Task: estimate the r²SCAN+rVV10 result for amorphous Ge15Te85 (remark: a learned potential made the glass).
Answer: average Born effective charge of Ge 2.25 e and average Born effective charge of Te -0.40 e

Task: estimate the r²SCAN+rVV10 result for glassy SiLaAlOxNy (Si:La:Al = 81:14:5, O:N = 81:19) (remark: a learned potential made the glass).
Answer: average Born effective charge of Al 2.75 e, average Born effective charge of La 3.90 e, average Born effective charge of N -2.16 e, average Born effective charge of O -1.85 e and average Born effective charge of Si 3.24 e